Simulation summary

- Ag6SeSF2 (No. 1): r²SCAN+SOC (remark: The undoped crystal's own electrons and holes change the coefficient by 10 μV/K or more up to 10¹⁸ per cm³ at 600 K and up to 10¹⁹ at 900 K, and the second set's often at heavier doping and lower temperature too. Those values, of which some even have their sign reversed, hang on the gap, and on giving electrons and holes the same relaxation time. r2SCAN usually makes a gap too narrow. HSE06 gives these bands a gap of 1.28 eV) undoped Seebeck coefficient (600 K) -227 μV/K, undoped Seebeck coefficient (900 K) -198 μV/K
- NbRhGe (No. 216): r²SCAN+SOC (remark: The undoped crystal's own electrons and holes change the coefficient by 10 μV/K or more up to 10¹⁹ per cm³ at 900 K, and the second set's often at heavier doping and lower temperature too. Those values hang on the gap, and on giving electrons and holes the same relaxation time. HSE06 gives these bands a gap of 1.33 eV) undoped Seebeck coefficient (600 K) -263 μV/K, undoped Seebeck coefficient (900 K) -197 μV/K
- Sr3Al2Ge4 (No. 12): HSE06+SOC undoped Seebeck coefficient (best conducting, 300 K) 1 μV/K, undoped Seebeck coefficient (best conducting, 600 K) -48 μV/K, undoped Seebeck coefficient (best conducting, 900 K) -79 μV/K, undoped Seebeck coefficient (second, 300 K) 30 μV/K, undoped Seebeck coefficient (second, 600 K) 69 μV/K, undoped Seebeck coefficient (second, 900 K) 87 μV/K
- CaCu2Ge2 (I4/mmm): r²SCAN+SOC (remark: The undoped crystal's own electrons and holes change the coefficient by 10 μV/K or more up to 10²¹ per cm³ at 300 K, up to 10²¹ at 600 K and up to 10²¹ at 900 K, and the second set's often at heavier doping and lower temperature too. Those values hang on the overlap, and on giving electrons and holes the same relaxation time. r2SCAN can close a real gap) undoped Seebeck coefficient (300 K) 2 μV/K, undoped Seebeck coefficient (600 K) 4 μV/K, undoped Seebeck coefficient (900 K) 5 μV/K
- P-phase copper(I) tetrathiomolybdate: r²SCAN+SOC (remark: The undoped crystal's own electrons and holes change the coefficient by 10 μV/K or more up to 10¹⁸ per cm³ at 900 K, and the second set's often at heavier doping and lower temperature too. Those values hang on the gap, and on giving electrons and holes the same relaxation time. r2SCAN usually makes a gap too narrow. HSE06 gives these bands a gap of 1.82 eV) undoped Seebeck coefficient (a, 600 K) 266 μV/K, undoped Seebeck coefficient (a, 900 K) 253 μV/K, undoped Seebeck coefficient (c, 600 K) -137 μV/K, undoped Seebeck coefficient (c, 900 K) -98 μV/K
- La3CuSiSe7 (No. 173): r²SCAN+SOC undoped Seebeck coefficient (a, 900 K) -255 μV/K, undoped Seebeck coefficient (c, 900 K) -799 μV/K
- Ba2InSbSe5 (No. 36): r²SCAN+SOC (remark: The undoped crystal's own electrons and holes change the coefficient by 10 μV/K or more up to 10¹⁸ per cm³ at 900 K, and the second set's often at heavier doping and lower temperature too. Those values hang on the gap, and on giving electrons and holes the same relaxation time. r2SCAN usually makes a gap too narrow. HSE06 gives these bands a gap of 1.45 eV) undoped Seebeck coefficient (600 K) -356 μV/K, undoped Seebeck coefficient (900 K) -233 μV/K
- Ba3Si2P4 (No. 15): HSE06+SOC undoped Seebeck coefficient (best conducting, 600 K) -838 μV/K, undoped Seebeck coefficient (best conducting, 900 K) -608 μV/K, undoped Seebeck coefficient (second, 600 K) -483 μV/K, undoped Seebeck coefficient (second, 900 K) -395 μV/K, undoped Seebeck coefficient (third, 600 K) -1 μV/K, undoped Seebeck coefficient (third, 900 K) -184 μV/K